Q: What does r²SCAN give for tetragonal TaW$_{2}$Mo$_{3}$ (P4/mmm, No. 123)?
A: The conventional cell volume is 96.36 Å³ and the number of atoms in the cell is 6.

Q: What does GGA-PBEsol give for CdPb4Se5 (I4/mmm)?
A: The conventional cell volume is 546.9 Å³, the number of atoms in the cell is 20 and the volume per atom is 27.35 Å³.

Task: estimate the optB88-vdW result for double perovskite barium magnesium tungstate (Fm$\bar{3}$m, No. 225).
Answer: conventional cell volume 544.0 Å³ and number of formula units Z 4

Q: What does PET-OMAD-S (machine-learned potential) give for hexagonal Sn$_{2}$S (P6$_{3}$/mmc, No. 194)?
A: The conventional cell volume is 141.7 Å³ and the number of atoms in the cell is 6.

Task: estimate the PBEsol+SOC result for zinc-blende lithium fluoride.
Answer: conventional cell volume (8 atoms) 79.91 Å³

Task: estimate the r²SCAN result for LaGaTe2 (Pmc21).
Answer: conventional cell volume (Z = 4) 509.1 Å³

Task: estimate the r²SCAN result for tetragonal Ba$_{2}$Ni$_{4}$Zn$_{3}$Ga (P$\bar{4}$m2, No. 115).
Answer: conventional cell volume 189.1 Å³, number of atoms in the cell 10 and volume per atom 18.91 Å³

Q: What does GGA-PBEsol give for ZnSe (zinc selenide)?
A: The conventional cell volume is 178.4 Å³ and the number of formula units Z is 4.

Task: estimate the GGA-PBEsol result for Sn5SSe3Te (R3m).
Answer: conventional cell volume (hexagonal axes, 30 atoms) 798.8 Å³

Task: estimate the r²SCAN result for cubic HfZrOsCo (F$\bar{4}$3m, No. 216).
Answer: conventional cell volume (16 atoms) 270.5 Å³

Task: estimate the r²SCAN result for trigonal Ca$_{3}$N$_{2}$ (calcium nitride) (P$\bar{3}$m1, No. 164).
Answer: conventional cell volume (5 atoms) 85.65 Å³

Task: estimate the r²SCAN result for BaNi8Al10 (P4/mmm).
Answer: conventional cell volume (19 atoms) 283.3 Å³

Task: estimate the r²SCAN+U result for tetragonal Rb$_{2}$KFeOF$_{5}$ (I4mm, No. 107).
Answer: conventional cell volume (20 atoms) 339.2 Å³

Q: What does SevenNet-0 (machine-learned potential) give for Ca10N4Se3S (P1)?
A: The conventional cell volume is 396.8 Å³, the number of atoms in the cell is 18 and the volume per atom is 22.04 Å³.

Task: estimate the r²SCAN+U result for tetragonal CuRhTiO$_{4}$ (P4$_{1}$22, No. 91).
Answer: conventional cell volume 304.4 Å³ and number of formula units Z 4

Task: estimate the r²SCAN result for BaCu2SnS4 (Ama2).
Answer: conventional cell volume (32 atoms) 750.7 Å³